Calculated properties

Crystal & Symmetry & Case & Theory & Result \\
\hline
rhombohedral Li$_2$Y$_2$MgZr$_3$N$_7$ & R3m & spin-orbit: if heavy & phonons alone in r2SCAN, at 300 K & phonon-limited resistivity at 300 K in r2SCAN, with any correction for spin-orbit coupling 51.78 μΩ cm; mean free path of electrons at 300 K in r2SCAN, with any correction for spin-orbit coupling 6.6 nm \\
tetragonal NbW$_4$Ge$_2$Si$_8$ & I4/mmm & spin-orbit: if heavy & the Boltzmann equation for a metal (on r2SCAN's electron-phonon coupling, with PBEsol's spin-orbit correction) & phonon-limited resistivity at 300 K in r2SCAN, with any correction for spin-orbit coupling 22.14 μΩ cm; phonon-limited resistivity at 300 K along the best direction in r2SCAN, with any correction for spin-orbit coupling 18.31 μΩ cm; ratio of the highest to the lowest resistivity by direction in r2SCAN, with any correction for spin-orbit coupling 2.08; mean free path of electrons at 300 K in r2SCAN, with any correction for spin-orbit coupling 19.0 nm; Drude lifetime of the electrons at 300 K in r2SCAN, with any correction for spin-orbit coupling 24.8 fs; resistivity at 300 K of a square wire 8 nm wide in r2SCAN, with any correction for spin-orbit coupling 41.0 μΩ cm \\
cubic LaZn$_{13}$ & Fm-3c & spin-orbit: if heavy & phonons alone in r2SCAN, at 300 K & phonon-limited resistivity at 300 K in r2SCAN, with any correction for spin-orbit coupling 18.93 μΩ cm; mean free path of electrons at 300 K in r2SCAN, with any correction for spin-orbit coupling 11.5 nm \\
Mo7Re4RuAl2 & P4/mmm & spin-orbit: if heavy & the Boltzmann equation for a metal (on r2SCAN's electron-phonon coupling, with PBEsol's spin-orbit correction) & phonon-limited resistivity at 300 K in r2SCAN, with any correction for spin-orbit coupling 36.02 μΩ cm; phonon-limited resistivity at 300 K along the best direction 25.35 μΩ cm; ratio of the highest to the lowest resistivity by direction 8.98; mean free path of electrons at 300 K in r2SCAN, with any correction for spin-orbit coupling 6.2 nm; Drude lifetime of the electrons at 300 K in r2SCAN, with any correction for spin-orbit coupling 10.8 fs; resistivity at 300 K of a square wire 8 nm wide in r2SCAN, with any correction for spin-orbit coupling 37.0 μΩ cm \\
Hf3ZrN4 & R-3m & spin-orbit: if heavy & the Boltzmann equation for a metal (on r2SCAN's electron-phonon coupling, with PBEsol's spin-orbit correction) & phonon-limited resistivity at 300 K in r2SCAN, with any correction for spin-orbit coupling 19.08 μΩ cm; phonon-limited resistivity at 300 K along the best direction 18.26 μΩ cm; ratio of the highest to the lowest resistivity by direction 1.15; mean free path of electrons at 300 K in r2SCAN, with any correction for spin-orbit coupling 4.3 nm; Drude lifetime of the electrons at 300 K in r2SCAN, with any correction for spin-orbit coupling 4.1 fs; resistivity at 300 K of a square wire 8 nm wide in r2SCAN, with any correction for spin-orbit coupling 27.3 μΩ cm \\